{"compound": "Al2 La1 O6 Sc1", "space_group": "Imm2", "method": "MACE-MPA-0 (machine-learned potential)", "conventional cell volume (Z = 2) [Å³]": 210.9, "volume per atom [Å³]": 10.54}
{"compound": "Cu3 Fe1 S4", "space_group": "I-42m", "method": "r2SCAN meta-GGA", "unit cell volume [Å³]": 281.9, "number of formula units Z": 2}